Crystal & Space group & Theory & Result \\
\hline
Ni2In-type MnFeGe & P63/mmc & DFT-r2SCAN & free-carrier plasma frequency 5.19 eV; root mean square (RMS) electron velocity on the Fermi surface 5.35 ×10⁵ m/s; product of resistivity and mean free path 11.2 ×10⁻¹⁶ Ω m²; smallest intraband plasma frequency 4.98 eV; ħω_p (max) 5.30 eV; figure of merit ρλ along the optimal transport axis 10.6 ×10⁻¹⁶ Ω m² \\
MgGa2Al & Pnma & DFT-r2SCAN & free-carrier plasma frequency 5.30 eV; root mean square (RMS) electron velocity on the Fermi surface 7.98 ×10⁵ m/s; product of resistivity and mean free path 14.9 ×10⁻¹⁶ Ω m²; smallest intraband plasma frequency 3.55 eV; ħω_p (max) 6.47 eV; figure of merit ρλ along the optimal transport axis 10.7 ×10⁻¹⁶ Ω m² \\
Hf$_4$C$_3$N & Pm$\bar{3}$m & DFT-r2SCAN & free-carrier plasma frequency 5.06 eV; root mean square (RMS) electron velocity on the Fermi surface 8.70 ×10⁵ m/s; product of resistivity and mean free path 16.8 ×10⁻¹⁶ Ω m² \\
MgIrIn & Fddd & DFT-r2SCAN & free-carrier plasma frequency 3.51 eV; root mean square (RMS) electron velocity on the Fermi surface 5.16 ×10⁵ m/s; product of resistivity and mean free path 22.7 ×10⁻¹⁶ Ω m²; smallest intraband plasma frequency 2.26 eV; ħω_p (max) 4.21 eV; figure of merit ρλ along the optimal transport axis 15.4 ×10⁻¹⁶ Ω m² \\
BaAu5Ge2 & Immm & DFT-r2SCAN & free-carrier plasma frequency 4.28 eV; root mean square (RMS) electron velocity on the Fermi surface 7.08 ×10⁵ m/s; product of resistivity and mean free path 20.3 ×10⁻¹⁶ Ω m²; smallest intraband plasma frequency 3.75 eV; ħω_p (max) 4.79 eV; figure of merit ρλ along the optimal transport axis 17.1 ×10⁻¹⁶ Ω m² \\
Ca2Mg3Ga & Cm & DFT-r2SCAN & free-carrier plasma frequency 3.68 eV; root mean square (RMS) electron velocity on the Fermi surface 5.61 ×10⁵ m/s; product of resistivity and mean free path 22.3 ×10⁻¹⁶ Ω m²; smallest intraband plasma frequency 2.76 eV; ħω_p (max) 4.09 eV; figure of merit ρλ along the optimal transport axis 17.9 ×10⁻¹⁶ Ω m² \\
Ho$_3$Os$_4$Si$_{13}$ & Pm$\bar{3}$n & DFT-r2SCAN & free-carrier plasma frequency 1.92 eV; root mean square (RMS) electron velocity on the Fermi surface 2.93 ×10⁵ m/s; product of resistivity and mean free path 40.4 ×10⁻¹⁶ Ω m² \\
BaLaPd$_2$ & P2$_1$/m & DFT-r2SCAN & free-carrier plasma frequency 3.70 eV; root mean square (RMS) electron velocity on the Fermi surface 4.93 ×10⁵ m/s; product of resistivity and mean free path 18.4 ×10⁻¹⁶ Ω m²; smallest intraband plasma frequency 3.16 eV; ħω_p (max) 4.21 eV; figure of merit ρλ along the optimal transport axis 14.4 ×10⁻¹⁶ Ω m² \\
RbAm2Cl8 & C2/m & r²SCAN+rVV10 & free-carrier plasma frequency 0.55 eV; root mean square (RMS) electron velocity on the Fermi surface 0.71 ×10⁵ m/s; product of resistivity and mean free path 125 ×10⁻¹⁶ Ω m²; smallest intraband plasma frequency 0.48 eV; ħω_p (max) 0.66 eV; figure of merit ρλ along the optimal transport axis 92.3 ×10⁻¹⁶ Ω m² \\
Zr$_2$ZnSi & P2$_1$/m & DFT-r2SCAN & free-carrier plasma frequency 3.74 eV; root mean square (RMS) electron velocity on the Fermi surface 4.04 ×10⁵ m/s; product of resistivity and mean free path 14.9 ×10⁻¹⁶ Ω m²; smallest intraband plasma frequency 2.39 eV; ħω_p (max) 5.11 eV; figure of merit ρλ along the optimal transport axis 7.74 ×10⁻¹⁶ Ω m² \\
La$_4$CoSb$_2$ & I4/mmm & r²SCAN+rVV10 & free-carrier plasma frequency 2.52 eV; root mean square (RMS) electron velocity on the Fermi surface 3.26 ×10⁵ m/s; product of resistivity and mean free path 28.7 ×10⁻¹⁶ Ω m²; smallest intraband plasma frequency 2.49 eV; ħω_p (max) 2.57 eV; figure of merit ρλ along the optimal transport axis 24.6 ×10⁻¹⁶ Ω m² \\
SrZn$_3$Ga$_2$ & C2/m & DFT-r2SCAN & free-carrier plasma frequency 4.35 eV; root mean square (RMS) electron velocity on the Fermi surface 6.61 ×10⁵ m/s; product of resistivity and mean free path 18.3 ×10⁻¹⁶ Ω m²; smallest intraband plasma frequency 3.61 eV; ħω_p (max) 5.39 eV; figure of merit ρλ along the optimal transport axis 12.7 ×10⁻¹⁶ Ω m² \\
Y$_3$AgAu$_2$Zn$_2$In & Amm2 & DFT-r2SCAN & free-carrier plasma frequency 3.88 eV; root mean square (RMS) electron velocity on the Fermi surface 4.25 ×10⁵ m/s; product of resistivity and mean free path 16.5 ×10⁻¹⁶ Ω m²; smallest intraband plasma frequency 2.68 eV; ħω_p (max) 5.40 eV; figure of merit ρλ along the optimal transport axis 8.60 ×10⁻¹⁶ Ω m² \\
Ti6NiSn2 & P-62m & DFT-r2SCAN & free-carrier plasma frequency 1.87 eV; root mean square (RMS) electron velocity on the Fermi surface 2.09 ×10⁵ m/s; product of resistivity and mean free path 33.8 ×10⁻¹⁶ Ω m²; smallest intraband plasma frequency 1.04 eV; ħω_p (max) 2.89 eV; figure of merit ρλ along the optimal transport axis 15.9 ×10⁻¹⁶ Ω m² \\
Ba$_3$Ru$_2$OsO$_9$ & R$\bar{3}$m & DFT-r2SCAN & free-carrier plasma frequency 1.04 eV; root mean square (RMS) electron velocity on the Fermi surface 2.02 ×10⁵ m/s; product of resistivity and mean free path 113 ×10⁻¹⁶ Ω m²; smallest intraband plasma frequency 0.89 eV; ħω_p (max) 1.29 eV; figure of merit ρλ along the optimal transport axis 104 ×10⁻¹⁶ Ω m² \\
LaYMgZn & F$\bar{4}$3m & DFT-r2SCAN & free-carrier plasma frequency 3.01 eV; root mean square (RMS) electron velocity on the Fermi surface 2.85 ×10⁵ m/s; product of resistivity and mean free path 16.8 ×10⁻¹⁶ Ω m² \\
Au2CeLa2Si4Zn2 & #71 & DFT-r2SCAN & free-carrier plasma frequency 2.75 eV; root mean square (RMS) electron velocity on the Fermi surface 4.09 ×10⁵ m/s; product of resistivity and mean free path 30.2 ×10⁻¹⁶ Ω m²; smallest intraband plasma frequency 1.84 eV; ħω_p (max) 3.20 eV; figure of merit ρλ along the optimal transport axis 21.0 ×10⁻¹⁶ Ω m² \\
CaMgAgGa$_2$ & I$\bar{4}$m2 & DFT-r2SCAN & free-carrier plasma frequency 5.98 eV; root mean square (RMS) electron velocity on the Fermi surface 7.65 ×10⁵ m/s; product of resistivity and mean free path 10.9 ×10⁻¹⁶ Ω m²; smallest intraband plasma frequency 5.42 eV; ħω_p (max) 6.24 eV; figure of merit ρλ along the optimal transport axis 9.99 ×10⁻¹⁶ Ω m² \\
Cu$_2$AsSeS$_2$ & Cmc2$_1$ & DFT-r2SCAN & free-carrier plasma frequency 2.28 eV; root mean square (RMS) electron velocity on the Fermi surface 2.68 ×10⁵ m/s; product of resistivity and mean free path 26.7 ×10⁻¹⁶ Ω m²; smallest intraband plasma frequency 1.88 eV; ħω_p (max) 2.88 eV; figure of merit ρλ along the optimal transport axis 17.4 ×10⁻¹⁶ Ω m² \\
Mg4PtSi2 & R-3m & DFT-r2SCAN & free-carrier plasma frequency 4.56 eV; root mean square (RMS) electron velocity on the Fermi surface 6.59 ×10⁵ m/s; product of resistivity and mean free path 16.2 ×10⁻¹⁶ Ω m²; smallest intraband plasma frequency 3.99 eV; ħω_p (max) 4.81 eV; figure of merit ρλ along the optimal transport axis 14.9 ×10⁻¹⁶ Ω m² \\
Ca$_2$Y$_2$Rh$_3$ & R$\bar{3}$m & DFT-r2SCAN & free-carrier plasma frequency 3.18 eV; root mean square (RMS) electron velocity on the Fermi surface 4.50 ×10⁵ m/s; product of resistivity and mean free path 23.0 ×10⁻¹⁶ Ω m²; smallest intraband plasma frequency 2.82 eV; ħω_p (max) 3.34 eV; figure of merit ρλ along the optimal transport axis 21.1 ×10⁻¹⁶ Ω m² \\
SrFeAl$_{11}$ & C2/m & DFT-r2SCAN & free-carrier plasma frequency 4.04 eV; root mean square (RMS) electron velocity on the Fermi surface 5.30 ×10⁵ m/s; product of resistivity and mean free path 18.0 ×10⁻¹⁶ Ω m²; smallest intraband plasma frequency 2.81 eV; ħω_p (max) 4.59 eV; figure of merit ρλ along the optimal transport axis 14.4 ×10⁻¹⁶ Ω m² \\
Mg$_2$Au$_6$Sn & C2/m & DFT-r2SCAN & free-carrier plasma frequency 6.25 eV; root mean square (RMS) electron velocity on the Fermi surface 10.2 ×10⁵ m/s; product of resistivity and mean free path 13.5 ×10⁻¹⁶ Ω m²; smallest intraband plasma frequency 5.75 eV; ħω_p (max) 6.91 eV; figure of merit ρλ along the optimal transport axis 11.3 ×10⁻¹⁶ Ω m² \\
Mg$_6$PdIn$_2$ & P$\bar{6}$2m & DFT-r2SCAN & free-carrier plasma frequency 5.48 eV; root mean square (RMS) electron velocity on the Fermi surface 8.20 ×10⁵ m/s; product of resistivity and mean free path 14.7 ×10⁻¹⁶ Ω m²; smallest intraband plasma frequency 5.26 eV; ħω_p (max) 5.89 eV; figure of merit ρλ along the optimal transport axis 13.9 ×10⁻¹⁶ Ω m² \\